We ran DFT (LDA) on NSc$_2$ [No. 186] and found that its conventional cell volume is 91.12 Å³, its number of formula units Z is 2 and its volume per atom is 15.19 Å³.

When Cl$_9$Cs$_3$In$_2$ [No. 167] is calculated with hybrid DFT (HSE06), the conventional cell volume (hexagonal axes, Z = 6) is 2770 Å³.

When CdPt$_2$Sr$_2$ [No. 71] is calculated with DFT (PBE), the volume of the unit cell (Z = 2) is 254.9 Å³.

We ran DFT (PBEsol) on Br$_3$CsCu [No. 20] and found that its conventional cell volume is 1183 Å³, its number of formula units Z is 8 and its volume per atom is 29.58 Å³.

When CaF$_6$K$_2$Zn [No. 225] is calculated with PBEsol+D3, the cell volume (40 atoms) is 598.6 Å³ and the volume per atom is 14.96 Å³.

We ran HSE06+D3 on Bi$_2$CaNa$_4$ [No. 122] and found that its unit-cell volume is 787.9 Å³ and its number of atoms in the cell is 28.

We ran r²SCAN+rVV10 on C$_8$H$_6$Br$_2$O$_2$ [No. 14] and found that its cell volume V is 856.1 Å³ and its number of formula units Z is 4.

When Cd5ZnSSe5 [R3] is calculated with DFT (PBEsol), the volume of the conventional unit cell (hexagonal axes) is 954.0 Å³ and the number of atoms in the cell is 36.

When In3BiSSeTe4 [Cm, monoclinic] is calculated with rVV10, the unit cell volume is 610.2 Å³, the number of formula units Z is 2 and the volume per atom is 30.51 Å³.

When ordered Zr$_{0.5}$Ti$_{0.5}$O$_2$ [No. 123] is calculated with rigid-ion Morse (force field), the unit cell volume (6 atoms) is 63.29 Å³.

When CuSO4 [P-42c] is calculated with DFT (r2SCAN), the unit cell volume (Z = 2) is 153.5 Å³.

We ran PET-OMat-S (machine-learned potential) on Pd$_2$SrZr [No. 123] and found that its volume of the conventional unit cell (Z = 1) is 90.25 Å³.

When Al$_7$Cd$_8$InSb$_8$Te$_8$ [No. 1] is calculated with HSEsol, the volume of the conventional unit cell is 1004 Å³ and the number of formula units Z is 1.

When GeIr [No. 14] is calculated with DFT (PBEsol), the cell volume V (Z = 4) is 118.7 Å³ and the volume per atom is 14.83 Å³.

When Co2Ni2SiGe [P3m1] is calculated with SevenNet-l3i5 (machine-learned potential), the cell volume (6 atoms) is 67.29 Å³ and the volume per atom is 11.21 Å³.

We ran rSCAN on Al$_5$CuNi$_2$ [No. 6] and found that its cell volume V (8 atoms) is 105.6 Å³.

When Cd$_2$Se$_3$TeZn$_2$ [No. 5] is calculated with DFT (r2SCAN), the unit-cell volume is 432.5 Å³ and the number of formula units Z is 2.

We ran DFT (r2SCAN) on zinc-blende GaSb [F-43m] and found that its unit-cell volume (Z = 4) is 230.8 Å³ and its volume per atom is 28.85 Å³.

When ordered Hf$_{0.2}$Ti$_{0.8}$N [No. 71] is calculated with optB88-vdW, the cell volume V is 201.4 Å³ and the number of atoms in the cell is 20.

When ClCuPSb [No. 156] is calculated with PBE+D3(BJ), the unit cell volume (4 atoms) is 81.64 Å³.

We ran optB88-vdW on Si$_4$SrY [No. 119] and found that its cell volume is 255.1 Å³ and its number of atoms in the cell is 12.

We ran r²SCAN+rVV10 on MgGa2SiN4 [I-42m] and found that its unit cell volume (16 atoms) is 174.4 Å³.

We ran PET-OMat-S (machine-learned potential) on Cu$_2$GaZr [No. 225] and found that its cell volume (16 atoms) is 241.6 Å³.

When NaPb3 [P4/mmm] is calculated with DFT (LDA) (remark: doubtful), the volume of the conventional unit cell (4 atoms) is 107.0 Å³ and the volume per atom is 26.75 Å³.